Compound & Symmetry & Case & experimental value & Functional & Remark & Result \\
\hline
Nb1 P2 Si2 Ti1 & P4mm, tetragonal & - & - & r2SCAN & - & 400–700 nm absorption cross section per volume of a sphere in water in the small-particle limit 6.8 μm²/μm³; 700–1350 nm absorption cross section per volume of a sphere in water in the small-particle limit 4.8 μm²/μm³ \\
calcium zirconate & R3c, rhombohedral & - & - & r2SCAN & signs depend on the cell's orientation & second harmonic generation (SHG) coefficient d33 -6.14 pm/V; second harmonic generation (SHG) coefficient d22 1.66 pm/V; second harmonic generation (SHG) coefficient d31 -0.12 pm/V \\
Al1 Ni5 & C2/m, monoclinic & - & - & r2SCAN & - & ρλ product along the least favorable axis 9.67 ×10⁻¹⁶ Ω m²; transport spin polarisation 53 % \\
Cu1 Fr1 Gd2 S4 & Cmcm, orthorhombic & - & - & r²SCAN+rVV10 & - & closest Cu–S contact distance 2.33 angstrom; closest Gd–S contact distance 2.72 angstrom; closest Fr–S contact distance 3.38 angstrom \\
platinum monoboride & I4/mmm, tetragonal & - & - & PBEsol & doubtful: it relaxed to a cell whose proportions differ from the given one's by over 8% & electronic DOS in a window of about ±0.4 eV centered on the Fermi energy 0.107 states/eV per atom \\
IGZO & P2/m, monoclinic & (Si_Ga + V_In) complex, atomically ordered alloy & - & HSE06 & Si_Ga–v_In(+1) can rearrange into a lower defect; the host may rearrange around Si_Ga–v_In(+1); Si_Ga–v_In(0) can rearrange into a lower defect; Si_Ga–v_In can rearrange into a lower defect & metastable donor level (+1/0) above Ev 1.34 eV; metastable donor level (+1/0) below Ec 1.64 eV \\
NaCaRuGe2 & C2/m & - & - & r2SCAN & - & mass density 4.86 g/cm³; decomposition energy (negative if stable) 71 meV atom⁻¹; atomisation energy per atom 3.85 eV/atom; density of states at the Fermi energy 0.47 per eV per atom \\
In1 La2 Na1 S5 & Cmc2_1, orthorhombic & - & - & r2SCAN & - & number of electrons in occupied 5d states per La atom 1.7; number of electrons in occupied 4f states per La atom 0.2; La 4f-band center vs. VBM (occupied states) -1.35 eV; number of electrons in occupied 5s states per In atom 0.9; In 5s-band center vs. VBM (occupied states) -6.44 eV; number of electrons in occupied 5p states per In atom 1.6 \\
Au1 Cu1 Ni2 Zn4 & R-3m, rhombohedral & - & - & r2SCAN & - & average Bader volume of Ni 12.6 Å^3; average Bader volume of Cu 12.4 Å^3; average Bader volume of Au 18.9 Å^3; average Bader volume of Zn 11.5 Å^3 \\
K5BiO5 & C2 & - & - & r2SCAN & - & ΔE_hull 41 meV atom⁻¹; atomisation energy per atom 3.27 eV/atom; mass density 3.70 g/cm³; formation energy per atom including spin-orbit coupling -1.342 eV/atom \\
TiB(101)/BaI2(001) & - & - & - & r²SCAN+rVV10 & this method failed a lab check: work of separation & W_sep 0.81 J m-2 \\
cubic C(110)/As2Se3(010) & - & - & - & r²SCAN+rVV10 & - & shortest film–substrate distance 2.03 angstrom \\
Ba2InRuO6 & P-3m1 & (10-10) surface, ending in BaO (out of Ba2InRuO) over 2 O, BaInRu (out of Ba2InRuO) and O, from the bulk band edges & - & HSE06 & - & surface ionisation energy 4.7 eV \\
Au3 O2 Rb9 & P-3m1, trigonal & - & - & r2SCAN & - & EFG Vzz (O) 0.20 ×10²¹ V/m²; asymmetry parameter of the electric field gradient at O 0.00; O quadrupolar coupling magnitude 0.123 MHz; maximum oxygen nuclear quadrupole resonance (NQR) frequency 0.037 MHz \\
Bi1 Cs4 La3 S8 & R-3m, rhombohedral & - & - & r²SCAN+rVV10 shifted to the HSE06 gap & - & refractive index for 589 nm light polarised normal to the c axis 2.43; refractive index along the c axis at 589 nm 2.29 \\
Fe1 Ge1 V6 & Pm-3, cubic & - & - & r2SCAN & metallic, and in good metals electrons carry most of the heat & ratio of bulk to shear moduli (K/G) 1.96; vl 6.69 km/s; speed of sound (transverse waves) 3.69 km/s; Debye sound velocity vD 4.11 km/s; θ_Debye 521 K; minimum lattice thermal conductivity 1.4 W m-1 K-1 \\
rhodium diantimonide & P2_1/c, monoclinic & N_Sb, Wyckoff site 4e at 0.16, 0.14, 0.83, growth conditions giving the lowest defect formation energy & - & r²SCAN with HSE06 band edges & - & energy of formation for net charge 0 with the electron chemical potential at the VBM 4.36 eV; energy of formation for net charge -2 with the electron chemical potential at the VBM 4.98 eV \\
Y4Ag3Cd & P4/mmm & - & - & PET-MAD-S 1.6 (machine-learned potential) & without LO-TO splitting & ω_max(Γ) 159 cm⁻¹ \\
silicon telluride & Cm, monoclinic & - & Si2Te3 (hexagonal, P-31c): band gap = 1.89 eV, density = 4.5 g/cm³ & HSE06 & - & theoretical minimum vertical gap between the valence and conduction bands 2.65 eV; mass density 3.58 g/cm³; decomposition energy (negative if stable) 11 meV atom⁻¹ \\
Al1 As1 S3 & C2/m, monoclinic & holes & - & HSE06 + spin-orbit coupling & - & largest ratio of power factor to scattering time at 300 K 18 ×10¹⁰ W/(m K² s); largest ratio of power factor to scattering time at 600 K 28 ×10¹⁰ W/(m K² s); largest ratio of power factor to scattering time at 900 K 36 ×10¹⁰ W/(m K² s) \\
Pm-3m RuAl(110) on C2/c SrAl4O7(001) & - & - & - & r²SCAN+rVV10 with HSE06 band edges & this method failed a lab check: a barrier's change between two metals on one substrate & n-type Schottky barrier 2.15 eV; p-type Schottky barrier 3.44 eV \\
F4 H1 K1 O1 Te1 & P2_1, monoclinic & - & - & r²SCAN shifted to the HSE06 gap & - & lowest photon energy with direct absorption coefficient α_dir ≥ 1 μm⁻¹ 6.98 eV; theoretical onset energy in excess of the band gap Eg 0.21 eV; lowest photon energy with direct absorption coefficient α_dir ≥ 10 μm⁻¹ 7.03 eV; direct contribution to the absorption coefficient at 589 nm 0.00 per μm; ideal solar cell efficiency for a 0.5 μm thick absorber with direct absorption only 0.0 % \\
LaInN2 & Pnma & (102) surface & - & r2SCAN & - & surface energy σ 1.2 J m-2 \\
K4RaH6 & Cmcm & - & - & r2SCAN & - & E_f -0.3 eV/atom \\
C3 Ga2 Zr5 & R-3m, rhombohedral & - & - & r2SCAN & - & particle elongation (Gibbs–Wulff construction) 1.14; Wulff shape flatness 1; surface area fraction of the dominant form on the equilibrium crystal shape 44 %; area-averaged γ of the equilibrium crystal shape (ECS) 1.93 J m-2; formation energy ΔEf for a 5 nm crystallite -0.627 eV/atom; Wulff shape sphericity Ψ 0.92 \\
Cu3Bi & P-3m1 & - & - & r²SCAN+rVV10 & - & average Bader volume of Cu 12.3 Å^3; average Bader volume of Bi 30.3 Å^3 \\
Mo2 S2 Se4 W1 & P3m1, trigonal & - & - & HSE06+D3(BJ) & - & theoretical direct band gap 1.402 eV \\
Ag2MnV2O7 & P-421m & - & - & r²SCAN+U & - & mean atomic volume 15 Å3/atom \\
Ir1 O6 Ru2 & - & (0001)-oriented slab, approx. thickness: 8 Å, orientation: {111} (parent cubic basis) & - & PBEsol & - & theoretical Eg 0.0 eV \\
melt-quenched amorphous Se75Ge20Ga5 & - & - & - & r²SCAN+rVV10 & a learned potential made the glass & isochoric specific heat capacity from harmonic phonons at 100 K 0.219 J g⁻¹ K⁻¹; isochoric specific heat capacity from harmonic phonons at 150 K 0.264 J g⁻¹ K⁻¹; isochoric specific heat capacity from harmonic phonons at 200 K 0.286 J g⁻¹ K⁻¹; isochoric specific heat capacity from harmonic phonons at 250 K 0.298 J g⁻¹ K⁻¹; isochoric specific heat capacity from harmonic phonons at 300 K 0.305 J g⁻¹ K⁻¹; isochoric specific heat capacity from harmonic phonons at 400 K 0.313 J g⁻¹ K⁻¹ \\
ordered CaIn4.5Ga0.5 & P4/mmm, tetragonal & - & - & r2SCAN & - & reflectivity at 450 nm 83 %; reflectivity at 550 nm 86 %; reflectivity at 633 nm 87 %; reflectivity at 650 nm 87 % \\
silver aluminum telluride & P-4m2, tetragonal & - & AgAlTe2 (chalcopyrite, I-42d): band gap = 2.27 eV (direct) & M06-2X & - & theoretical direct band gap 3.626 eV \\